Simulation summary

compound, symmetry, functional, result
Sc3RhIn3Si2, "P-62m, #189", DFT-HSE06, volume of the unit cell 173.4 Å³; number of atoms in the cell 9; volume per atom 19.27 Å³
YNiSi2, "Cmcm, #63", DFT-r2SCAN, volume of the unit cell (Z = 4) 258.1 Å³